Computed values

| Formula | Space group | Theory | Result |
|---|---|---|---|
| TaCrPt<sub>6</sub> | P-6m2 | hybrid DFT (HSE06) | cell volume (8 atoms) 122.1 Å³ |
| Bi<sub>3</sub>SbSe<sub>3</sub>Te<sub>3</sub> | Cm | DFT (LDA) | unit cell volume 595.6 Å³; number of atoms in the cell 20 |
| Zr<sub>2</sub>CN | R-3m | DFT (PBE) | unit cell volume (hexagonal axes, 12 atoms) 151.4 Å³ |
| hafnium orthosilicate | Cmmm | optB88-vdW | conventional cell volume 122.3 Å³; number of atoms in the cell 12 |
| NaAuZn<sub>2</sub>Sn | I4mm | SG4 | volume of the conventional unit cell 201.2 Å³; number of formula units Z 2; volume per atom 20.12 Å³ |
| C<sub>10</sub>H<sub>10</sub>Fe | P2<sub>1</sub>/c | r2SCAN+D3(BJ) | volume of the conventional unit cell (Z = 2) 371.3 Å³ |
| BaTiS<sub>4</sub> | C2/c | DFT (PBEsol) | volume of the conventional unit cell 640.9 Å³; number of formula units Z 4 |
| V<sub>5</sub>InBC | Imm2 | DFT (PBEsol) | unit cell volume (16 atoms) 194.6 Å³; volume per atom 12.16 Å³ |
| Sn<sub>2</sub>CGe | Pmm2 | DFT (PBE) | cell volume 90.60 Å³; number of formula units Z 1 |
| Sc5CuSe2S6 | R3m | PET-MAD-S 1.6 (machine-learned potential) | volume of the unit cell (hexagonal axes, 42 atoms) 919.1 Å³ |
| In<sub>2</sub>Mg<sub>2</sub>O<sub>5</sub> | P-3m1 | r2SCAN+rVV10 | unit-cell volume (9 atoms) 105.2 Å³ |
| Lu<sub>3</sub>NbOs<sub>4</sub> | P4/mmm | r2SCAN+rVV10 | cell volume V 140.1 Å³; number of formula units Z 1 |
| Mg4GeSn | R-3m | DFT (LDA) | volume of the conventional unit cell (hexagonal axes, 18 atoms) 408.0 Å³ |
| ordered In<sub>0.2</sub>Al<sub>0.8</sub>As<sub>0.2</sub>Sb<sub>0.8</sub> | R3m | MACE-MPA-0 (machine-learned potential) | volume of the unit cell (hexagonal axes, 30 atoms) 888.9 Å³ |
| MgCrO<sub>2</sub> | C2/m | r2SCAN+U | volume of the conventional unit cell 81.60 Å³; number of formula units Z 2 |
| Ti<sub>2</sub>Co<sub>2</sub>RhIrSi<sub>2</sub> | P-4m2 | DFT (r2SCAN) | unit cell volume (8 atoms) 103.8 Å³; volume per atom 12.97 Å³ |
| Mg<sub>2</sub>Pd<sub>8</sub>Pt<sub>3</sub> | P-1 | DFT (r2SCAN) | volume of the conventional unit cell (Z = 1) 196.6 Å³ |
| TiRe<sub>3</sub>S<sub>4</sub>Te<sub>4</sub> | R3m | DFT (LDA) | unit-cell volume (hexagonal axes, 36 atoms) 753.0 Å³ |
| chromium gallium carbide | P6<sub>3</sub>/mmc | DFT (r2SCAN) | cell volume V (8 atoms) 94.88 Å³; volume per atom 11.86 Å³ |
| MgNi<sub>3</sub>Ga<sub>2</sub> | P6/mmm | DFT (r2SCAN) | unit-cell volume (6 atoms) 85.86 Å³; volume per atom 14.31 Å³ |
| CaCu<sub>9</sub>Cd<sub>2</sub> | P4/mbm | DFT (r2SCAN) | unit-cell volume (24 atoms) 346.4 Å³ |
| CsNaIn2Bi2 | P-3m1 | r2SCAN+rVV10 | cell volume 212.7 Å³; number of atoms in the cell 6 |
| BSi<sub>2</sub>Bi | I-42d | DFT (r2SCAN) | conventional cell volume 310.9 Å³; number of formula units Z 4 |
| Sc<sub>5</sub>AuAl<sub>4</sub> | P4/mmm | DFT (r2SCAN) | unit cell volume (Z = 1) 192.8 Å³; volume per atom 19.28 Å³ |